Simulation summary

compound, space group, method, result
Nb₅Si₃, No. 140, r²SCAN, volume of the conventional unit cell (Z = 4) 511.4 Å³
CaAuSi₃, No. 107, GGA-PBEsol, conventional cell volume (Z = 2) 182.1 Å³
Sc3TaO7, C2221, GGA-PBE, unit cell volume 527.2 Å³; number of atoms in the cell 44; volume per atom 11.98 Å³
PbCd₄Te₅, No. 139, GGA-PBEsol, unit cell volume 566.8 Å³; number of formula units Z 2
Ca₂Au₄InGe₃, No. 115, r²SCAN, cell volume 212.3 Å³; number of atoms in the cell 10
PbGeSi₄, No. 44, GGA-PBEsol, volume of the conventional unit cell (12 atoms) 278.1 Å³; volume per atom 23.18 Å³
Li₂BaS₂, No. 164, LDA, unit-cell volume (5 atoms) 106.4 Å³
rock-salt CaSe, Fm-3m, GGA-PBEsol, volume of the unit cell 202.0 Å³; number of atoms in the cell 8; volume per atom 25.25 Å³
CdF2·2H2O, C2/m, r2SCAN+D4, unit-cell volume (18 atoms) 174.8 Å³
GaGeTe₂, No. 160, r2SCAN+rVV10, unit cell volume (hexagonal axes) 698.4 Å³; number of atoms in the cell 24
Cd₃HgS₄, No. 215, LDA, unit cell volume 193.2 Å³; number of atoms in the cell 8
SrAuSnF₇, No. 2, r²SCAN, volume of the unit cell 379.6 Å³; number of atoms in the cell 20
Al₂Te₂Se, No. 44, r²SCAN, cell volume (10 atoms) 306.4 Å³
W4N3, I4/mmm, SevenNet-0 (machine-learned potential), unit cell volume 158.0 Å³; number of atoms in the cell 14
Ag₅PtCl₁₂, No. 2, r2SCAN+rVV10, unit cell volume (18 atoms) 409.9 Å³
CuCd, Pnma, LDA, cell volume (8 atoms) 116.6 Å³